Computed values

- rhombohedral CuAgK₂F₆ in R3: r2SCAN density 3.93 g/cm³, energy above competing phases 77 meV/atom, cohesive energy 3.54 eV/atom